{"formula": "monoclinic VPd₄Pt", "sg": "P2/m", "xc": "r²SCAN", "largest spin moment within a sphere [μB]": 1.62}
{"formula": "orthorhombic CsK₂Br₃", "sg": "Immm", "xc": "HSE06+BSE", "binding energy of the lowest direct exciton [eV]": 0.859, "energy of the lowest bright exciton [eV]": 4.583, "refractive index at 589 nm with excitons": 1.784}
{"formula": "Na2Li2SnO4", "sg": "C2/m", "xc": "r²SCAN", "mean electron effective mass [m_e]": 0.40}
{"formula": "orthorhombic Sr₂CdAs₂", "sg": "Cmc2₁", "xc": "r²SCAN+rVV10", "elastic constant (C44) [GPa]": 24.3, "elastic constant (C55) [GPa]": 34.8, "elastic constant (C66) [GPa]": 36.1}
{"formula": "monoclinic La₂Pt₂Al", "sg": "C2/c", "xc": "r²SCAN", "shear modulus [GPa]": 31.6, "Young's modulus [GPa]": 85.4, "Poisson ratio": 0.35, "density [g/cm³]": 10, "hydrostatic bulk modulus [GPa]": 96.3, "universal anisotropy index": 0.15}
{"formula": "rhombohedral RbTmS₂", "sg": "R-3m", "case": "p-type carriers", "xc": "HSE", "Seebeck coefficient at 600 K (doping 1e+18 per cm³) [μV/K]": 652, "Seebeck coefficient at 600 K (doping 1e+19 per cm³) [μV/K]": 454, "Seebeck coefficient at 600 K (doping 1e+20 per cm³) [μV/K]": 259, "Seebeck coefficient at 600 K (doping 1e+21 per cm³) [μV/K]": 91}
{"formula": "tetragonal Cs₂RbHgH₅", "sg": "I4/mcm", "xc": "r²SCAN", "volume [Å³/atom]": 24}
{"formula": "tetragonal YHf₄Zn₅", "sg": "P4/mmm", "xc": "r²SCAN", "states at the Fermi level [per eV per atom]": 0.37}
{"formula": "tetragonal Pd₃Au₁₂In", "sg": "P4/mmm", "xc": "r²SCAN", "permittivity at 633 nm (ε1)": -10, "permittivity at 633 nm (ε2)": 11}
{"formula": "amorphous La2Si2O7", "case": "As on Si's site", "xc": "HSE", "remark": "this method missed its lab check; a learned potential made the glass", "standard deviation over sites of the vertical level above valence band (charge 0 to +1) [eV]": 0.51, "standard deviation over sites of the vertical level above valence band (charge 0 to -1) [eV]": 0.54, "standard deviation over sites of the vertical level above valence band (charge -1 to 0) [eV]": 0.39}
{"formula": "triclinic SrAg₂SnSe₃S", "sg": "P1", "xc": "r²SCAN+rVV10 shifted to the HSE06 gap", "refractive index at long wavelengths": 2.67, "electronic permittivity": 7.13, "refractive index at 589 nm": 3.03, "birefringence at long wavelengths": 0.260, "birefringence at 589 nm": 0.422, "onset of direct absorption at 1 per μm [eV]": 1.92}
{"formula": "orthorhombic ZnP", "sg": "Pbca", "xc": "r²SCAN", "hole Frohlich coupling": 0.336, "hole polaron binding [meV]": 9.7, "hole polaron mass [m_e]": 0.44, "mean longitudinal polar phonon [meV]": 29}
{"formula": "C17H16O5", "sg": "P-1", "xc": "r²SCAN+rVV10", "volume [Å³/atom]": 9}
{"formula": "monoclinic TaOI₂", "sg": "C2/m", "case": "2D slab, 2L", "xc": "HSE06+D3", "calculated band gap [eV]": 1.8}
{"formula": "tetragonal Cd₅S₄Se", "sg": "I4/m", "case": "-1% uniaxial deformation along [001]", "xc": "GGA-PBEsol", "energy relative to the unstrained cell [meV/atom]": 0.809, "uniaxial stress, positive in tension [GPa]": -1.209}
{"formula": "orthorhombic hafnium monosilicide", "sg": "Cmcm", "xc": "r²SCAN", "permittivity at 633 nm (ε1)": 1.4, "permittivity at 633 nm (ε2)": 18}